Computed values

tetragonal Pr<sub>2</sub>Mn<sub>2</sub>O<sub>3</sub>Se<sub>2</sub> (I4/mmm, tetragonal) by r2SCAN meta-GGA => rms vibrational amplitude of selenium in the c direction at 298 K 0.088 Å, u<sub>rms</sub> of Se perpendicular to c at 298 K 0.102 Å
tetragonal YPt<sub>2</sub>Si<sub>2</sub> (P4/nmm, tetragonal) by r2SCAN meta-GGA => rms vibrational amplitude of yttrium in the c direction at 298 K 0.079 Å, u<sub>rms</sub> of Y perpendicular to c at 298 K 0.077 Å, rms vibrational amplitude of platinum in the c direction at 298 K 0.078 Å, u<sub>rms</sub> of Pt perpendicular to c at 298 K 0.078 Å, rms vibrational amplitude of silicon in the c direction at 298 K 0.074 Å, u<sub>rms</sub> of Si perpendicular to c at 298 K 0.080 Å
orthorhombic K<sub>2</sub>ZnTe<sub>2</sub> (Ibam, orthorhombic) by r²SCAN+rVV10 => Te a-axis RMS displacement at 298 K 0.148 Å, square root of the b-axis mean-square displacement of Te at 298 K 0.143 Å, rms vibrational amplitude of tellurium in the c direction at 298 K 0.131 Å
Dy3NiAlS7 (P63) by r2SCAN meta-GGA => rms vibrational amplitude of dysprosium in the c direction at 298 K 0.088 Å, u<sub>rms</sub> of Dy perpendicular to c at 298 K 0.089 Å, rms vibrational amplitude of nickel in the c direction at 298 K 0.091 Å, u<sub>rms</sub> of Ni perpendicular to c at 298 K 0.090 Å, rms vibrational amplitude of aluminum in the c direction at 298 K 0.076 Å, u<sub>rms</sub> of Al perpendicular to c at 298 K 0.091 Å
alpha-ZrNBr by r²SCAN+rVV10 => Br a-axis RMS displacement at 298 K 0.095 Å, square root of the b-axis mean-square displacement of Br at 298 K 0.192 Å, rms vibrational amplitude of bromine in the c direction at 298 K 0.103 Å
CdZnSe2 (Pmn21) by r²SCAN+rVV10 => Se a-axis RMS displacement at 298 K 0.115 Å, square root of the b-axis mean-square displacement of Se at 298 K 0.111 Å, rms vibrational amplitude of selenium in the c direction at 298 K 0.116 Å
orthorhombic CaTi<sub>3</sub>O<sub>7</sub> (Pnma, orthorhombic) by r2SCAN meta-GGA => Ca a-axis RMS displacement at 298 K 0.091 Å, square root of the b-axis mean-square displacement of Ca at 298 K 0.085 Å, rms vibrational amplitude of calcium in the c direction at 298 K 0.099 Å, Ti a-axis RMS displacement at 298 K 0.092 Å, square root of the b-axis mean-square displacement of Ti at 298 K 0.065 Å, rms vibrational amplitude of titanium in the c direction at 298 K 0.066 Å